Compound & Symmetry & System & Functional & Remark & Result \\
\hline
LiMnSO$_4$F & P$\bar{1}$, no. 2 & - & r2SCAN+U & - & nearest neighbours (S–O) 1.47 Å; nearest neighbours (Li–F) 1.83 Å; nearest neighbours (Mn–F) 2.07 Å \\
C2H8N6O2 & Pna21 & - & r2SCAN+rVV10 shifted to the HSE06 gap & - & onset of direct absorption at 1 per μm 6.87 eV; calculated onset above band gap 0.12 eV; onset of direct absorption at 10 per μm 7.05 eV; direct absorption at 589 nm 0.00 per μm; efficiency of an ideal solar cell 0.5 μm thick by direct absorption 0.0 % \\
IrSbSe$_4$ & C2/m, no. 12 & absolute temperature 300 K & r2SCAN+rVV10 & - & median free path (heat carriers) 68 nm; median speed (heat carriers) 2.4 km/s; median lifetime (heat carriers) 25 ps \\
Zn2AsCl & I-42d & - & r2SCAN+rVV10 & - & energy of formation -0.6 eV/atom \\
KN$_3$H$_8$ & C222$_1$, no. 20 & conduction-band electrons & HSE06+SOC & - & highest power factor over relaxation time (300 K) 2.9 ×10¹⁰ W/(m K² s); highest power factor over relaxation time (600 K) 8.0 ×10¹⁰ W/(m K² s); highest power factor over relaxation time (900 K) 14 ×10¹⁰ W/(m K² s) \\
Ni$_2$Sm$_2$Si$_2$I & P$\bar{4}$m2, no. 115 & - & r2SCAN meta-GGA & 4f moments left out & net moment 0.0 μB/atom \\
PuNp$_2$Cs$_2$Te$_6$ & C2/m, no. 12 & - & r2SCAN+rVV10 & - & site moments (Np) 3.70 μB; site moments (Pu) 4.75 μB \\
NbNi & R-3m & - & r2SCAN meta-GGA & - & bulk modulus 209 GPa \\
As$_2$TeSe$_2$ & P2$_1$/c, no. 14 & - & the study of doping limits (r2SCAN+rVV10, against HSE06's band edges) & - & p-type doping limit above the valence-band top -0.05 eV; n-type doping limit below the conduction-band bottom 0.16 eV \\
ordered Mg$_{0.5}$Hg$_{0.5}$Te & R3m, no. 160 & - & HSE06 hybrid DFT & - & calculated least direct gap 0.98 eV \\
CoCrTa$_2$ & Fm$\bar{3}$m, no. 225 & with the lattice vectors of Ta$_2$CrRu & MACE-MPA-0 (machine-learned potential) & - & lowest optical phonon at the zone centre (negative if imaginary) 134.5 cm⁻¹ \\
Y$_3$Ge$_4$ & Cmcm, no. 63 & - & r2SCAN, for the best-conducting or the mean polarisation & above a zero of ε1 at 0.68 eV that is too damped to count & energy of the lowest plasmon for the best-conducting or the mean polarisation 15.61 eV \\
ScPaTi2O8 & #82 & - & r2SCAN meta-GGA & - & field gradient Vzz (Sc) 0.067 ×10²¹ V/m²; field gradient's asymmetry (Sc) 0.00; quadrupole coupling size (Sc) 0.354 MHz; highest NQR line (Sc) 0.076 MHz; field gradient Vzz (Pa) -17.1 ×10²¹ V/m²; field gradient's asymmetry (Pa) 0.00 \\
cubic scandium fluoride & - & p-type transport & HSE06+SOC & - & highest power factor over relaxation time (300 K) 37 ×10¹⁰ W/(m K² s); highest power factor over relaxation time (600 K) 56 ×10¹⁰ W/(m K² s); highest power factor over relaxation time (900 K) 65 ×10¹⁰ W/(m K² s) \\
Si$_{0.52}$La$_{0.25}$Ba$_{0.23}$O$_{1.645}$ glass & - & - & r2SCAN+rVV10 & a learned potential made the glass & electronic dielectric constant 2.94; static dielectric constant 11.3 \\
SnMo$_3$Nb$_3$Si & R3, no. 146 & - & r2SCAN meta-GGA & - & states at the Fermi level per eV per atom of its element (Nb 4d) 0.38; states at the Fermi level per eV per atom of its element (Mo 4d) 0.53; states at the Fermi level per eV per atom of its element (Sn 5s) 0.011; states at the Fermi level per eV per atom of its element (Sn 5p) 0.064; states at the Fermi level per eV per atom of its element (Si 3p) 0.085 \\